Computed values

ZrV4Se10 (space group P-3m1) by r2SCAN+rVV10 -> net magnetic moment μ 0.29 μB per atom
Ta3Be2Si (space group Pnma) by DFT (r2SCAN) -> shear modulus G 146 GPa, modulus of elasticity 356 GPa
delafossite AuAlO2 (space group R-3m) by DFT (r2SCAN) -> modulus of the oxygen nuclear quadrupole coupling e²Qq/h 3.42 MHz, highest ν_NQR(O) 1.02 MHz
C30H24Cl2N8O2 (space group P-1) by r2SCAN+SOC -> hole-band spin splitting 0.00 meV, spin-splitting parameter α of the valence band 0.00 eV Å, energy separation of the spin-split conduction bands 0.00 meV, spin-splitting strength α in the conduction band 0.00 eV Å
Rb2PbCd2Te4 (space group C2/m) by r2SCAN+rVV10 -> E_form -0.81 eV/atom
CsCrTe2 (space group R3m), pressure: 2 GPa by DFT (PBEsol) -> maximum local spin moment 3.031 Bohr magnetons, MAE (positive for easy axis) 0.075 meV per atom, magnetocrystalline anisotropy energy density (positive for an easy axis) 0.407 MJ/m³, orbital contribution to the magnetic moment of the most magnetic element 0.039 Bohr magnetons
BaSiF6 (space group R-3m), substitutional aluminum on the silicon site by DD-RSH-CAM (remark: further charges may be stable) -> transition level ε(0/−) measured from the VBM 3.98 eV, transition level ε(0/−) measured down from the CBM 10.49 eV
Ca3LaRh8 (space group R3m) by DFT (r2SCAN) -> width of the photon-energy range with hyperbolic dispersion 0.00 eV, mean interband ε″ (800–2500 nm) 51